DFT results

| Compound | Space group | Theory | Remark | Result |
|---|---|---|---|---|
| monoclinic GaBiS2 | No. 13 | MS-B86bl | - | unit cell volume 183.0 Å³; number of formula units Z 2 |
| Co2TiSnO6 | R3 | PBEsol | - | unit cell volume (hexagonal axes, 30 atoms) 317.4 Å³ |
| monoclinic Sb4As2Se3 | No. 12 | r2SCAN+rVV10 | - | unit cell volume 498.1 Å³; number of formula units Z 2 |
| Rb4Sn2Te7 | C2 | r2SCAN+rVV10 | - | unit cell volume (Z = 2) 1118 Å³ |
| monoclinic MgWSe4 | No. 13 | PET-OMAD-S (machine-learned potential) | - | unit cell volume (Z = 2) 277.4 Å³; volume per atom 23.11 Å³ |
| Al2AsSb | P3m1 | PET-MAD-S 1.6 (machine-learned potential) | - | unit cell volume 104.8 Å³; number of atoms in the cell 4 |
| HfFe6Ge4Si2 | P6/mmm | HSE12s | doubtful: this method may have relaxed the cell to another structure than the given one | unit cell volume 191.8 Å³; number of atoms in the cell 13; volume per atom 14.76 Å³ |
| cubic Zr3NbC4 | No. 221 | PBE | - | unit cell volume 100.4 Å³; number of atoms in the cell 8 |
| trigonal TaSiC2 | No. 156 | PET-MAD-S 1.6 (machine-learned potential) | - | unit cell volume (12 atoms) 147.0 Å³ |
| Cd2Hg2S3Se | Pmm2 | AM05 | - | unit cell volume 210.1 Å³; number of formula units Z 1 |
| tetragonal MgMoPt6 | No. 123 | r²SCAN | - | unit cell volume 121.7 Å³; number of atoms in the cell 8 |
| orthorhombic Na2SiOS2 | No. 36 | HSE06+D3 | - | unit cell volume (24 atoms) 456.2 Å³ |
| trigonal Gd2Cu10P7 | No. 164 | r²SCAN | - | unit cell volume 293.4 Å³; number of formula units Z 1 |
| PtS | P42/mmc | PBEsol | - | unit cell volume 73.26 Å³; number of formula units Z 2 |
| orthorhombic Ti5Cr | No. 65 | r²SCAN | - | unit cell volume 204.2 Å³; number of atoms in the cell 12 |
| VCl3 | P-1 | r2SCAN+U | - | unit cell volume (Z = 2) 197.9 Å³ |
| tetragonal Ca2TiVO6 | No. 123 | PET-OMat-S (machine-learned potential) | - | unit cell volume (Z = 1) 115.8 Å³ |
| orthorhombic KGd2CuS4 | No. 63 | r²SCAN | - | unit cell volume (32 atoms) 745.6 Å³ |
| hexagonal Rb2Ti3Ru3Te6 | No. 174 | r²SCAN | - | unit cell volume (14 atoms) 391.9 Å³ |
| tetragonal ordered LaGa0.5Al3.5 | No. 115 | r²SCAN | - | unit cell volume (10 atoms) 211.7 Å³ |
| monoclinic LaAgTe2 | No. 14 | r²SCAN | - | unit cell volume 487.7 Å³; number of formula units Z 4 |
| orthorhombic BaPtAs2 | No. 63 | r2SCAN+rVV10 | - | unit cell volume 396.6 Å³; number of formula units Z 4 |
| CdI2-type cobalt dibromide | - | optB86b-vdW | - | unit cell volume 70.74 Å³; number of atoms in the cell 3; volume per atom 23.58 Å³ |
| monoclinic GaAlO3 | No. 8 | PBEsol | doubtful: it relaxed to a cell whose proportions differ from the given one's by over 8% | unit cell volume 132.3 Å³; number of atoms in the cell 10; volume per atom 13.23 Å³ |
| orthorhombic RuCo3Si8 | No. 65 | r²SCAN | - | unit cell volume 314.2 Å³; number of atoms in the cell 24; volume per atom 13.09 Å³ |
| orthorhombic MnMo3N2 | No. 44 | r²SCAN | - | unit cell volume (Z = 2) 140.2 Å³; volume per atom 11.68 Å³ |
| CaPdGa2Ge | I4mm | HSE06 | - | unit cell volume 191.9 Å³; number of atoms in the cell 10; volume per atom 19.19 Å³ |
| C16H12N2O8PtS4 | P-1 | HSE06+D3(BJ) | doubtful: the cell isn't fully relaxed | unit cell volume (43 atoms) 485.8 Å³ |
| monoclinic Mg16Cd7GeSe8S16 | No. 6 | HSEsol | - | unit cell volume (Z = 1) 1160 Å³ |
| arsenopyrite-type RuSbS | - | PBEsol | - | unit cell volume 216.6 Å³; number of atoms in the cell 12 |
| VO | P42/mmc | r2SCAN+U | - | unit cell volume (Z = 2) 48.44 Å³; volume per atom 12.11 Å³ |
| monoclinic CoAlSi | No. 11 | LDA | - | unit cell volume 77.90 Å³; number of formula units Z 2; volume per atom 12.98 Å³ |